With r²SCAN+rVV10, we obtain for Y4GaTe2S [P2/m, No. 10] a magnitude of C_Q(S) of 1.90 MHz and a highest nuclear quadrupole resonance frequency of sulfur of 0.978 MHz.

With r²SCAN, we obtain for melilite-type SrGdAl3O7 [Cmm2, No. 35] a magnitude of C_Q(Gd) of 804 MHz and a highest nuclear quadrupole resonance frequency of gadolinium of 410 MHz.

With r²SCAN, we obtain for Sr2Ir3ZnSn4 [P-4m2, No. 115] a magnitude of C_Q(Zn) of 1.37 MHz and a highest nuclear quadrupole resonance frequency of zinc of 0.411 MHz.

Calculations on TcAlGe [I4mm] with r²SCAN yield a magnitude of C_Q(Al) of 6.02 MHz, a highest nuclear quadrupole resonance frequency of aluminum of 1.81 MHz, an EFG V_zz (Ge) of -2.47 ×10²¹ V/m², an asymmetry parameter η of the Ge EFG tensor of 0.00, a magnitude of C_Q(Ge) of 11.7 MHz and a highest nuclear quadrupole resonance frequency of germanium of 1.95 MHz.

With r²SCAN+U+rVV10, we obtain for RbNaCoBr4 [P2_1/m, No. 11] a magnitude of C_Q(Na) of 1.32 MHz, a highest nuclear quadrupole resonance frequency of sodium of 0.675 MHz, an EFG V_zz (Co) of 1.16 ×10²¹ V/m², an asymmetry parameter η of the Co EFG tensor of 0.79, a magnitude of C_Q(Co) of 11.8 MHz and a highest nuclear quadrupole resonance frequency of cobalt of 2.37 MHz.

Calculations on K3Cu2HP4O14 [P-1] with r²SCAN+U yield a magnitude of C_Q(H) of 0.032 MHz and a highest nuclear quadrupole resonance frequency of hydrogen of 0.026 MHz.

With r²SCAN, we obtain for SrAl2C2 [P-3m1] a magnitude of C_Q(Al) of 3.00 MHz, a highest nuclear quadrupole resonance frequency of aluminum of 0.899 MHz, an EFG V_zz (C) of 0.157 ×10²¹ V/m² and an asymmetry parameter η of the C EFG tensor of 0.00.

Calculations on MgTiWO6 [P-31c] with r²SCAN yield a magnitude of C_Q(Ti) of 6.41 MHz, a highest nuclear quadrupole resonance frequency of titanium of 1.37 MHz, an EFG V_zz (W) of 10.3 ×10²¹ V/m², an asymmetry parameter η of the W EFG tensor of 0.00, an EFG V_zz (O) of 1.77 ×10²¹ V/m² and an asymmetry parameter η of the O EFG tensor of 0.84.

With r²SCAN+rVV10, we obtain for HfNb2Se6 [C2/m, No. 12] a magnitude of C_Q(Nb) of 51.7 MHz and a highest nuclear quadrupole resonance frequency of niobium of 8.35 MHz.

Calculations on Cs3Sr2CaF9 [P-3m1, No. 164] with r²SCAN yield a magnitude of C_Q(Ca) of 0.192 MHz and a highest nuclear quadrupole resonance frequency of calcium of 0.041 MHz.

With r²SCAN, we obtain for Y3SbS2 [P-3m1] a magnitude of C_Q(S) of 2.18 MHz and a highest nuclear quadrupole resonance frequency of sulfur of 1.09 MHz.

Calculations on In5Ga2Bi2 [Cmce, No. 64] with r²SCAN+rVV10 yield a magnitude of C_Q(Bi) of 44.7 MHz and a highest nuclear quadrupole resonance frequency of bismuth of 7.24 MHz.

With r²SCAN+U, we obtain for Sr2MnUO6 [P21/c] a magnitude of C_Q(Mn) of 4.08 MHz and a highest nuclear quadrupole resonance frequency of manganese of 1.12 MHz.

Calculations on Ba2CuMgV2F14 [C2/c, No. 15] with r²SCAN+U yield a magnitude of C_Q(Cu) of 98.4 MHz, a highest nuclear quadrupole resonance frequency of copper of 49.3 MHz, an EFG V_zz (Mg) of 1.31 ×10²¹ V/m², an asymmetry parameter η of the Mg EFG tensor of 0.44, a magnitude of C_Q(Mg) of 6.32 MHz and a highest nuclear quadrupole resonance frequency of magnesium of 1.83 MHz.

Calculations on Hf2Cr3Co [C2/m, No. 12] with r²SCAN yield a magnitude of C_Q(Co) of 61.5 MHz and a highest nuclear quadrupole resonance frequency of cobalt of 13.1 MHz.

With r²SCAN+rVV10, we obtain for C9H18ClNO2 [P2_1, No. 4] a magnitude of C_Q(Cl) of 5.60 MHz and a highest nuclear quadrupole resonance frequency of chlorine of 2.80 MHz.

With r²SCAN, we obtain for Ti2Pd9Sb [P4/mmm] a magnitude of C_Q(Sb) of 42.9 MHz and a highest nuclear quadrupole resonance frequency of antimony of 12.9 MHz.

With r²SCAN, we obtain for Ba2Mg4Sn3Bi [P-4m2, No. 115] a magnitude of C_Q(Bi) of 544 MHz and a highest nuclear quadrupole resonance frequency of bismuth of 90.7 MHz.

Calculations on TiCoRhCu [Pmmm, No. 47] with r²SCAN yield a magnitude of C_Q(Co) of 42.6 MHz, a highest nuclear quadrupole resonance frequency of cobalt of 8.89 MHz, an EFG V_zz (Rh) of -7.99 ×10²¹ V/m², an asymmetry parameter η of the Rh EFG tensor of 0.24, an EFG V_zz (Cu) of 2.52 ×10²¹ V/m² and an asymmetry parameter η of the Cu EFG tensor of 0.38.

With r²SCAN, we obtain for Y16Mg3Ni4Al [R3m, No. 160] a magnitude of C_Q(Al) of 0.284 MHz and a highest nuclear quadrupole resonance frequency of aluminum of 0.085 MHz.

Calculations on C15H16INORu [P-1, No. 2] with r²SCAN+rVV10 yield a magnitude of C_Q(Ru) of 138 MHz, a highest nuclear quadrupole resonance frequency of ruthenium of 39.3 MHz, an EFG V_zz (O) of -0.68 ×10²¹ V/m², an asymmetry parameter η of the O EFG tensor of 0.70, a magnitude of C_Q(O) of 0.423 MHz and a highest nuclear quadrupole resonance frequency of oxygen of 0.117 MHz.

With r²SCAN+rVV10, we obtain for Mn2HfSe6 [C2/m, No. 12] a magnitude of C_Q(Hf) of 531 MHz and a highest nuclear quadrupole resonance frequency of hafnium of 113 MHz.

With r²SCAN, we obtain for Pd2Cu2AgAu2 [C2/m, No. 12] a magnitude of C_Q(Cu) of 6.63 MHz, a highest nuclear quadrupole resonance frequency of copper of 3.33 MHz, an EFG V_zz (Ag) of 1.95 ×10²¹ V/m² and an asymmetry parameter η of the Ag EFG tensor of 0.11.

Calculations on LaAcNi2Sb2 [P-3m1] with r²SCAN yield a magnitude of C_Q(Sb) of 61.0 MHz and a highest nuclear quadrupole resonance frequency of antimony of 18.3 MHz.

Calculations on LaZn3As3 [P6_3/m, No. 176] with r²SCAN+rVV10 yield a magnitude of C_Q(Zn) of 22.4 MHz, a highest nuclear quadrupole resonance frequency of zinc of 6.71 MHz, an EFG V_zz (As) of 5.50 ×10²¹ V/m², an asymmetry parameter η of the As EFG tensor of 0.85, a magnitude of C_Q(As) of 41.3 MHz and a highest nuclear quadrupole resonance frequency of arsenic of 23.0 MHz.

Calculations on LaPt2Al2 [I4/mmm, No. 139] with r²SCAN yield a magnitude of C_Q(Al) of 2.41 MHz and a highest nuclear quadrupole resonance frequency of aluminum of 0.724 MHz.

With r²SCAN, we obtain for Ti2Ni2Ir2GaAl [P-4m2, No. 115] a magnitude of C_Q(Ga) of 10.2 MHz, a highest nuclear quadrupole resonance frequency of gallium of 5.08 MHz, an EFG V_zz (Al) of 0.57 ×10²¹ V/m², an asymmetry parameter η of the Al EFG tensor of 0.00, a magnitude of C_Q(Al) of 2.01 MHz and a highest nuclear quadrupole resonance frequency of aluminum of 0.604 MHz.

Calculations on LaMg2SnN [P4/mmm, No. 123] with r²SCAN yield a magnitude of C_Q(N) of 3.15 MHz and a highest nuclear quadrupole resonance frequency of nitrogen of 2.37 MHz.

With r²SCAN, we obtain for Ba2Ni2Ge2N [C2/m, No. 12] a magnitude of C_Q(Ni) of 8.84 MHz, a highest nuclear quadrupole resonance frequency of nickel of 4.57 MHz, an EFG V_zz (Ge) of 5.10 ×10²¹ V/m², an asymmetry parameter η of the Ge EFG tensor of 0.09, a magnitude of C_Q(Ge) of 24.1 MHz and a highest nuclear quadrupole resonance frequency of germanium of 4.02 MHz.

Calculations on Sc2MgMnC [P4/mmm, No. 123] with r²SCAN yield a magnitude of C_Q(Mg) of 1.54 MHz, a highest nuclear quadrupole resonance frequency of magnesium of 0.463 MHz, an EFG V_zz (Mn) of -12.5 ×10²¹ V/m², an asymmetry parameter η of the Mn EFG tensor of 0.00, a magnitude of C_Q(Mn) of 99.8 MHz and a highest nuclear quadrupole resonance frequency of manganese of 29.9 MHz.

Calculations on K2TiH2F8 [P2_1/c, No. 14] with r²SCAN yield a magnitude of C_Q(Ti) of 27.3 MHz, a highest nuclear quadrupole resonance frequency of titanium of 5.84 MHz, an EFG V_zz (H) of 3.04 ×10²¹ V/m², an asymmetry parameter η of the H EFG tensor of 0.01, a magnitude of C_Q(H) of 0.210 MHz and a highest nuclear quadrupole resonance frequency of hydrogen of 0.158 MHz.

With r²SCAN+rVV10, we obtain for CuC2NH2Br [P-1, No. 2] a magnitude of C_Q(N) of 3.62 MHz, a highest nuclear quadrupole resonance frequency of nitrogen of 3.06 MHz, an EFG V_zz (Br) of -17.1 ×10²¹ V/m², an asymmetry parameter η of the Br EFG tensor of 0.92, a magnitude of C_Q(Br) of 128 MHz and a highest nuclear quadrupole resonance frequency of bromine of 72.4 MHz.